Computed values

crystal & space group & system & functional & calculated electronic band gap [eV] \\
\hline
Bi$_{2}$V$_{3}$(PO$_{4}$)$_{6}$ & P1 & - & HSE & 1.97 \\
HgPoCl & C2/m & - & HSE & 0.65 \\
Ti$_{3}$Pd$_{5}$ & P4/mmm & +2.4% uniaxial strain along [100], other dimensions held & HSE & 0.00 \\
Cu3Sn2Sb & P4/mmm & - & GGA-PBEsol & 0.00 \\
GdNbO$_{3}$ & Pca2$_{1}$ & - & r²SCAN & 1.64 \\
InAlSe$_{3}$ & Cmc2$_{1}$ & - & HSE & 2.00 \\
Pb2CdS2Se & Immm & - & r²SCAN & 0.73 \\
ScPd$_{2}$Zn$_{3}$ & P4mm & - & HSE03 & 0.00 \\
Zn$_{2}$Si$_{2}$AsP$_{3}$ & C2 & - & GW (G0W0 from r2SCAN) & 2.04 \\
La$_{12}$Fe$_{6}$Ge & Im$\bar{3}$ & - & r²SCAN & 0.00 \\
Sr$_{4}$IrPd & C2/c & - & r²SCAN & 0.00 \\
CrCoPt$_{6}$ & P4mm & +2% biaxial strain in the (001) plane, other dimensions held & HSEsol & 0.00 \\
CaMo$_{2}$O$_{4}$ & Fd$\bar{3}$m & - & GW (G0W0 from r2SCAN) & 2.71 \\
Hf$_{5}$AlC$_{2}$ & P$\bar{6}$m2 & - & HSE & 0.00 \\
L12 Fe$_{3}$Pt & Pm$\bar{3}$m & +3% uniaxial strain along [110] & optB88-vdW & 0.00 \\
Zr$_{2}$CO & P4/mmm & - & MS2 & 0.00 \\